formula & space group & method & remark & result & lab value \\
\hline
trigonal Al$_3$GaN$_2$Sb$_2$ & #156 & DFT-r2SCAN & without LO-TO splitting & ω$_{max}$(Γ) 727 cm^-1 & - \\
triclinic Br$_4$H$_2$Mn & #2 & r²SCAN+U+rVV10 & - & E$_{form}$ -0.66 eV atom⁻¹ & - \\
hexagonal AlPdPtY & #186 & DFT-r2SCAN & - & closest Pt–Al contact distance 2.58 Å; closest Pd–Al contact distance 2.63 Å; closest Y–Pd contact distance 2.95 Å & - \\
orthorhombic InI (indium(I) iodide) & #63 & revPBE+D3 & - & E$_{form}$ -0.46 eV atom⁻¹ & formation enthalpy -116 kJ/mol (orthorhombic) \\